Task: estimate the PBEsol result for Ti2CuAl2 in Fmm2.
Answer: unit cell volume (20 atoms) 295.0 Å³

Q: What does MACE-MPA-0 (machine-learned potential) give for CePt2Si2 in P4/nmm?
A: The unit cell volume (10 atoms) is 179.0 Å³ and the volume per atom is 17.90 Å³.

Task: estimate the r2SCAN+rVV10 result for K3SbO in Cm.
Answer: unit cell volume (30 atoms) 899.1 Å³

Task: estimate the PET-OMAD-S (machine-learned potential) result for CSi3 in Pmma.
Answer: unit cell volume (Z = 2) 123.4 Å³

Task: estimate the PBE result for Mg10Al3In in Cm.
Answer: unit cell volume 614.7 Å³, number of formula units Z 2 and volume per atom 21.95 Å³

Q: What does PET-OMat-S (machine-learned potential) give for Fe5CoNi4 in P2/m?
A: The unit cell volume is 112.0 Å³, the number of atoms in the cell is 10 and the volume per atom is 11.20 Å³.

Q: What does LDA give for HgIrF6 in R-3?
A: The unit cell volume (hexagonal axes) is 292.6 Å³ and the number of formula units Z is 3.

Task: estimate the HISS result for Sc2SnAs in R-3m.
Answer: unit cell volume (hexagonal axes, Z = 3) 270.5 Å³

Q: What does r²SCAN give for Nb2AuC in R-3m?
A: The unit cell volume (hexagonal axes) is 359.8 Å³ and the number of formula units Z is 6.

Q: What does PBEsol give for ZrMoN2 in P3m1?
A: The unit cell volume (12 atoms) is 129.5 Å³.

Task: estimate the PBEsol result for TiRh2Ga in Fm-3m.
Answer: unit cell volume 221.8 Å³ and number of formula units Z 4

Task: estimate the r²SCAN result for MgSc2O4 in Fd-3m.
Answer: unit cell volume (56 atoms) 669.2 Å³ and volume per atom 11.95 Å³

Q: What does r²SCAN give for CuScTcS4 in Imm2?
A: The unit cell volume is 517.7 Å³ and the number of formula units Z is 4.

Q: What does rev-vdW-DF2 give for Zr2InN in R-3m?
A: The unit cell volume (hexagonal axes, Z = 3) is 211.4 Å³.

Q: What does r2SCAN+SOC give for In3As2 in P-3m1?
A: The unit cell volume is 133.0 Å³ and the number of atoms in the cell is 5.

Q: What does PBEsol give for ZrZnGa2 in P4/mmm?
A: The unit cell volume is 64.85 Å³ and the number of formula units Z is 1.

Task: estimate the r²SCAN result for Th3C2As in Fddd.
Answer: unit cell volume 2118 Å³, number of atoms in the cell 96 and volume per atom 22.06 Å³

Q: What does rigid-ion Morse (force field) give for MgZnO2 in P4/mmm?
A: The unit cell volume is 37.16 Å³ and the number of formula units Z is 1.

Q: What does r²SCAN give for HfInS2 in R-3m?
A: The unit cell volume (hexagonal axes, 12 atoms) is 294.6 Å³.

Task: estimate the r²SCAN result for Ca3SnH2 in Cmcm.
Answer: unit cell volume 526.3 Å³ and number of formula units Z 4

Task: estimate the r2SCAN0 result for Sr23MgHf4O32 in Amm2.
Answer: unit cell volume (Z = 2) 2036 Å³

Task: estimate the PET-OMat-S (machine-learned potential) result for MgCd2ZnSe4 in Cm.
Answer: unit cell volume 440.5 Å³, number of formula units Z 2 and volume per atom 27.53 Å³

Q: What does PET-MAD-S 1.6 (machine-learned potential) give for SrSi6 in Cmcm?
A: The unit cell volume is 536.3 Å³ and the number of atoms in the cell is 28.

Task: estimate the HSE06 result for Ti2SbS in R3m.
Answer: unit cell volume (hexagonal axes) 208.2 Å³ and number of formula units Z 3